Computed values

r²SCAN+rVV10 gives ε-InSe (P-6m2) an isochoric heat capacity (50 K) of 21.0 J/(mol K), an isochoric heat capacity (100 K) of 36.4 J/(mol K), an isochoric heat capacity (200 K) of 45.6 J/(mol K), an isochoric heat capacity (298 K) of 47.8 J/(mol K), an isochoric heat capacity (600 K) of 49.4 J/(mol K) and an isochoric heat capacity (1000 K) of 49.8 J/(mol K). As measured, InSe (phase not stated) has a heat capacity of 49.8 J/(mol K) (powder, 298.15 K, average of two measurements). r²SCAN predicts that CaFe₂Si₂ (I4/mmm) has an isochoric heat capacity (50 K) of 15.5 J/(mol K), an isochoric heat capacity (100 K) of 54.5 J/(mol K), an isochoric heat capacity (200 K) of 96.5 J/(mol K), an isochoric heat capacity (298 K) of 110.5 J/(mol K), an isochoric heat capacity (600 K) of 121.0 J/(mol K) and an isochoric heat capacity (1000 K) of 123.5 J/(mol K). r²SCAN+rVV10 gives Ag₂MgSnSe₄ (I-4) an isochoric heat capacity (50 K) of 86.4 J/(mol K), an isochoric heat capacity (100 K) of 141.6 J/(mol K), an isochoric heat capacity (200 K) of 180.0 J/(mol K), an isochoric heat capacity (298 K) of 189.6 J/(mol K), an isochoric heat capacity (600 K) of 196.8 J/(mol K) and an isochoric heat capacity (1000 K) of 198.4 J/(mol K). r²SCAN predicts that Gd₂OSeF₂ (P6₃/m) has an isochoric heat capacity (50 K) of 31.2 J/(mol K), an isochoric heat capacity (100 K) of 74.4 J/(mol K), an isochoric heat capacity (200 K) of 117.0 J/(mol K), an isochoric heat capacity (298 K) of 132.6 J/(mol K), an isochoric heat capacity (600 K) of 145.2 J/(mol K) and an isochoric heat capacity (1000 K) of 148.2 J/(mol K).